* GeS (P3m1), at 300 K: r2SCAN+rVV10 cubic force at classical thermal amplitudes (% of harmonic) 17, percent of heat-carrying phonon scattering due to four-phonon processes 10, Wigner coherence term as a percentage of total κ_L 0.00
* SrSbO2Cl (Cmcm), temp. 300 K: r2SCAN meta-GGA cubic force at classical thermal amplitudes (% of harmonic) 16, percent of heat-carrying phonon scattering due to four-phonon processes 9, Wigner coherence term as a percentage of total κ_L 4